Computed values

* Fe2MnGa (Immm): DFT-r2SCAN states at the Fermi level per eV per atom of its element (Fe 3d) 0.66, states at the Fermi level per eV per atom of its element (Mn 3d) 0.53, states at the Fermi level per eV per atom of its element (Ga 4s) 0.052, states at the Fermi level per eV per atom of its element (Ga 4p) 0.21
* Al3TiN4 (aluminum titanium nitride) (Pm-3m, cubic): DFT-r2SCAN states at the Fermi level per eV per atom of its element (Al 3p) 0.002, states at the Fermi level per eV per atom of its element (Ti 3d) 1.10, states at the Fermi level per eV per atom of its element (N 2p) 0.031
* intermetallic YCuZn (Pnma, orthorhombic): DFT-r2SCAN states at the Fermi level per eV per atom of its element (Y 4d) 1.02, states at the Fermi level per eV per atom of its element (Cu 3d) 0.075, states at the Fermi level per eV per atom of its element (Zn 3d) 0.010
* Sc5Pt9Si7 (scandium platinum silicide) (P-6, hexagonal): DFT-r2SCAN states at the Fermi level per eV per atom of its element (Sc 3d) 0.27, states at the Fermi level per eV per atom of its element (Pt 5d) 0.080, states at the Fermi level per eV per atom of its element (Si 3p) 0.14